First-principles data

According to r2SCAN meta-GGA, LaPdAg2 (Cmcm) has a ħω_max of 20 meV.
At the r²SCAN+rVV10 level, C10H8O2 (P-1) shows an effective mass of electrons of 11.00 m_e.
At the PBEsol+DMFT level, Fe2NiPdTe8 (C2/m) (constrained to the Fe2PdPtTe8 lattice) shows a maximum PM-phase persistent d-shell moment of 0.812 μB, a maximum equal-time d-shell moment of 1.795 μB and a quasiparticle mass renormalization of 1.590.
At the r2SCAN meta-GGA level, Ba3SiO5 (I4/mcm) shows a frequency of the most intense IR-active phonon of 875 cm-1, an IR intensity of the most intense mode of 1579 km/mol, a sum of IR intensities of 6045 km/mol and a highest polar LO phonon frequency of 953 cm-1.
At the r²SCAN+rVV10 level, Th7Te12 (P-6) shows a C11 of 114 GPa, a C12 of 47.7 GPa, a C13 of 62.4 GPa, a C33 of 103 GPa and a C44 of 45.6 GPa.
According to r²SCAN+rVV10, NiPdTe3 (P63mc) has a V/N of 22.0 Å3/atom.
According to MACE-MPA-0 (machine-learned potential), WPtCu (P4/nmm) (-1% biaxial strain in the (110) plane) has a total energy per atom referenced to zero strain of 2.241 meV/atom and an average of the two in-plane principal stresses (tension taken as positive) of -2.464 GPa.
At the HSE06 hybrid DFT level, FrMgVF6 (Imma) shows a largest magnitude of the magnetisation integrated over one V-centred atomic sphere of 1.53 μB.
According to r²SCAN+rVV10, C7H9NO2 (P-1) has a shear modulus G of 7.6 GPa, a modulus of elasticity in tension of 19.7 GPa, a negative ratio of transverse to axial strain of 0.30, a ρ of 1.50 g/cm³, an inverse volume compressibility of 15.0 GPa and a universal anisotropic index of 3.3.
At the r2SCAN meta-GGA level, Mg8CoSn2 (C2/m) shows a mean Bader charge on magnesium atoms of 1.39 e, a mean Bader charge on cobalt atoms of -5.09 e and a mean Bader charge on tin atoms of -3.00 e.
At the SevenNet-0 (machine-learned potential) level, FeRu3Al12 (Amm2) (biaxial ε∥ = -0.75%, (001) plane) shows a total energy per atom referenced to zero strain of 0.663 meV/atom and an average of the two in-plane principal stresses (tension taken as positive) of -0.816 GPa.
According to r2SCAN meta-GGA, HfZr2Ni4As4 (Pm) has a reflectance (589 nm) of 50.90 %, a refractive index at 589 nm of 3.607, an absorption index k at 589 nm of 2.856, a refractive index at 193 nm of 2.051 and an absorption index k at 193 nm of 2.006.
At the r2SCAN meta-GGA level, Ta6Nb3Ru (P21/m) shows a mean Bader basin volume V_Bader of Ta of 17.5 Å^3, a mean Bader basin volume V_Bader of Nb of 16.7 Å^3 and a mean Bader basin volume V_Bader of Ru of 19.8 Å^3.
At the r2SCAN meta-GGA level, Hf2Zr3Rh3 (Immm) shows an interband ε2 at 0.5 eV of 84, an interband ε2 at 0.75 eV of 54, an interband ε2 at 1 eV of 44, an interband ε2 at 1.25 eV of 39, an interband ε2 at 1.5 eV of 32 and an interband ε2 at 2 eV of 19.
At the r2SCAN meta-GGA level, Li2CdSiSe4 (Pna21) shows a V/N of 24.4 Å3/atom.
At the DFT (PBEsol) level, the point defect Zr_Hf (site 2 of 2) in TiHf2NbO8 (Pmm2) (1-in-4 replacement) shows a unit cell dimension a of 3.891 Å, a length of lattice vector b of 3.994 Å, a lattice constant c of 9.910 Å, an avg. dopant–NN distance (6 neighbors) of 2.092 Å and a relative change in volume per atom of 0.252 %.
At the r²SCAN+U level, CoCrV4O12 (P1) shows a hull distance of 49 meV/atom and a ρ of 3.56 g/cm³.
At the DFT (PBEsol) level, Mn3NP (Cmcm) (without spin polarization) shows a V/N of 9.7 Å3/atom.
According to r2SCAN meta-GGA, CuAu2PS4 (P1) (at 300 K) has a Λ_median of heat-carrying phonons of 30 nm, a median speed of heat-carrying phonons of 1.6 km/s and a median lifetime of heat-carrying phonons of 16 ps.
At the r2SCAN meta-GGA level, V3Cr2Ga3 (Imm2) shows a D(EF) of 0.43 per eV per atom.
At the HSE06 hybrid DFT level, CaLa7Sc8O24 (Pm) shows a largest magnitude of the magnetisation integrated over one O-centred atomic sphere of 0.12 μB.
According to r2SCAN meta-GGA, Ag2BiS3 (P-1) has a C44 of 16.9 GPa, a C55 of 17.2 GPa, a C66 of 18.8 GPa, a C14 of 1.4 GPa, a C15 of 4.2 GPa and a C16 of 11.3 GPa.
According to HSE06 hybrid DFT, the point defect C_Sb in 2H-GaSb has an E(0/-) - E_VBM of 0.02 eV and an E_CBM - E(0/-) of 0.72 eV.
According to r2SCAN meta-GGA, RbScHBP2O9 (P-1) has an rms displacement of H along the a axis at 298 K of 0.234 Å, an rms displacement u_rms of H along [010] at T = 298 K of 0.240 Å, a square root of the c-axis mean-square displacement (MSD) of H at 298 K of 0.157 Å, an rms displacement of B along the a axis at 298 K of 0.090 Å, an rms displacement u_rms of B along [010] at T = 298 K of 0.082 Å and a square root of the c-axis mean-square displacement (MSD) of B at 298 K of 0.079 Å.